Simulation summary

The (001) surface of CuCo2As2O8 (P-1) (6.2 Å film) was studied in HISS, where its VBM depth below vacuum equals 9.11 eV.
Within r2SCAN, a neutral missing Ti atom in a sheet of ZrTi2Se6 (zirconium titanium selenide) (27-atom cell) (remark: doubtful) is found to have a VBM depth below vacuum of 6.03 eV.
Within HSE06, the (01-15) surface of Ba2CoB6O12 (R-3) (ending in O over O and O, from the bulk band edges) is found to have a VBM depth below vacuum of 6.21 eV.
a UH12C8O6(011) slab (P-1) (H-terminated, with C and 2 H beneath, from the bulk band edges) was studied in HSE06, where its VBM depth below vacuum equals 8.21 eV.
a Be2GaN4P(010) slab (Pmn2_1) was studied in r2SCAN, where its VBM depth below vacuum equals 6.34 eV.
Within r2SCAN, an alpha-B2FeO4(100) slab is found to have a VBM depth below vacuum of 4.15 eV.
Within PBEsol, Cl substituting for Br (next to 3 Mn) in a sheet of PbMn2Br6 (1 in 18) is found to have a VBM depth below vacuum of 5.95 eV.
A sheet of LiZnCl3 (lithium zinc chloride) was studied in PBEsol, where its VBM depth below vacuum equals 7.79 eV.
Within HSE06, an Ag2GeS3(010) slab (Cc) (Ag-terminated, with S beneath, from the bulk band edges) is found to have a VBM depth below vacuum of 6.13 eV.
Within r2SCAN, the (100) surface of Li3Ba2TaN4 (C2/c) (ending in Li over Ba, from the bulk band edges) is found to have a VBM depth below vacuum of 2.71 eV.
Within r²SCAN+U, the (100) surface of Ni2V2O7 (nickel vanadium oxide) (P2_1/c) (O-terminated, with O beneath, from the bulk band edges) is found to have a VBM depth below vacuum of 8.51 eV.
Within r²SCAN+rVV10, a C20H28N8Na2NiO6(001) slab (P-1) (terminated by N (out of CN), with half a layer of H, C (out of CN), half a layer of H, C, N (out of CN), half a layer of H, H, C, N, C (out of CN) and H beneath, from the bulk band edges) is found to have a VBM depth below vacuum of 5.10 eV.
an ordered Mg0.5Zn0.5Se(100) slab (P-4m2) (ZnSe-terminated, with MgSe beneath, from the bulk band edges) was studied in HSE06, where its VBM depth below vacuum equals 6.80 eV.
Within r2SCAN, an Al10Ge2O19(110) slab (Cmc2_1) (AlO2-terminated, with AlO, AlO2 and AlO2 beneath, from the bulk band edges) is found to have a VBM depth below vacuum of 6.96 eV.
Within HSE06, a PRuSe(100) slab (P2_1/c) (Se-terminated, with Ru beneath, from the bulk band edges) is found to have a VBM depth below vacuum of 5.53 eV.
The (101) surface of α-CsSb (P212121) was studied in r2SCAN, where its VBM depth below vacuum equals 2.10 eV.